DFT results

* trigonal Rb3Ag2FeF9 (space group P-3m1, #164): r2SCAN+U formation energy relative to the convex hull 10 meV/atom, density of states at the Fermi energy 0.18 per eV per atom, band-structure Sommerfeld coefficient γ_band 6.3 mJ/(mol K²), calculated density 4.75 g/cm³
* Y3ZrPd12 (space group P4/mmm): DFT (r2SCAN) formation energy relative to the convex hull 1 meV/atom, cohesive energy 5.09 eV/atom, density of states at the Fermi energy 0.25 per eV per atom, band-structure Sommerfeld coefficient γ_band 9.3 mJ/(mol K²), calculated density 10.07 g/cm³
* monoclinic TaMoC2 (space group P2, #3): PBEsol+DMFT γ_el 6.712 mJ/(mol K²)
* tetragonal MoNiSi2 (space group P4/nmm, #129): PET-OMAD-S (machine-learned potential) lowest optical phonon frequency at Γ (imaginary shown as negative) 143.9 cm⁻¹, mean linear expansion coefficient α at 300 K 8.253 ppm/°C, Grüneisen coefficient at a temperature of 300 K 1.767, C_p at 300 K 86.24 J/(mol K), entropy at 298.15 K 88.08 J/(mol K)
* tetragonal HfNi8 (space group I4/mmm, #139): DFT (r2SCAN) formation energy relative to the convex hull 69 meV/atom, cohesive energy 5.00 eV/atom, density of states at the Fermi energy 0.93 per eV per atom, band-structure Sommerfeld coefficient γ_band 19.71 mJ/(mol K²), calculated density 10.42 g/cm³, formation energy with SOC -0.157 eV/atom
* ScTiCo2 (space group Cmmm): PBEsol+DMFT γ_el 15.644 mJ/(mol K²)
* tetragonal Ti3Mn2Pd (space group P4/mmm, #123): DFT (r2SCAN) formation energy relative to the convex hull 0.0 meV/atom, cohesive energy 4.42 eV/atom, density of states at the Fermi energy 0.25 per eV per atom, band-structure Sommerfeld coefficient γ_band 3.54 mJ/(mol K²), calculated density 7.21 g/cm³
* trigonal Sn2MoSe2Te4 (space group P3m1, #156): PBEsol+DMFT γ_el 8.883 mJ/(mol K²)
* tetragonal Ti5TaIn4 (space group P4/mmm, #123): DFT (r2SCAN) formation energy relative to the convex hull 43 meV/atom, cohesive energy 4.28 eV/atom, density of states at the Fermi energy 0.64 per eV per atom, band-structure Sommerfeld coefficient γ_band 15.1 mJ/(mol K²), calculated density 7.69 g/cm³, formation energy with SOC -0.193 eV/atom
* chalcopyrite BeGeP2, temperature: 300: self-consistent phonons (a learned potential corrected by r2SCAN, on DFT's structure as the potential relaxed it when warm) vibrational free energy F_vib at T = 300 K (SCPH, r²SCAN-corrected ML potential) 36.2 meV/atom, vibrational entropy at 300 K by SCPH in a potential corrected to r2SCAN 77.6 J/(mol K), SCPH stabilisation temperature with a machine-learned force field corrected to the r2SCAN level 0.0 K, degree of anharmonicity σ at 300 K from SCPH with a machine-learned potential corrected to r2SCAN, neglecting zero-point vibrations 0.15
* monoclinic TlIn3S5 (space group C2/m, #12): DFT (r2SCAN) lattice vibrational entropy at 50 K 63.0 J/(mol K), lattice vibrational entropy at 100 K 137.7 J/(mol K), lattice vibrational entropy at 200 K 254.7 J/(mol K), lattice vibrational entropy at 298 K 335.7 J/(mol K), lattice vibrational entropy at 600 K 486.9 J/(mol K), lattice vibrational entropy at 1000 K 600.3 J/(mol K)
* trigonal ZrSeS (space group P3m1, #156): r2SCAN+rVV10 C_V at 50 K 19.2 J/(mol K), C_V at 100 K 43.5 J/(mol K), C_V at 200 K 63.6 J/(mol K), C_V at 298 K 69.3 J/(mol K), C_V at 600 K 73.5 J/(mol K), C_V at 1000 K 74.4 J/(mol K)
* Ge0.44Se0.36Sb0.2 glass: r2SCAN+rVV10 (remark: a learned potential made the glass) phonon contribution to the entropy at 300 K 4.83 k_B per atom, zero-point energy 26.2 meV/atom
* orthorhombic Ti2V2CN3 (space group Cmmm, #65): PBEsol+DMFT γ_el 15.488 mJ/(mol K²)
* PbCdO3 (space group R-3): a learned potential, harmonic, at constant volume, without any electrons' part, on a structure that the potential relaxed and DFT didn't lattice specific heat C_v at 298 K (harmonic phonons, ML potential) 102.0 J/(mol K)
* L12 Fe3Ge: DFT (r2SCAN) formation energy relative to the convex hull 0.0 meV/atom, cohesive energy 4.54 eV/atom, density of states at the Fermi energy 0.35 per eV per atom, band-structure Sommerfeld coefficient γ_band 3.28 mJ/(mol K²), calculated density 8.11 g/cm³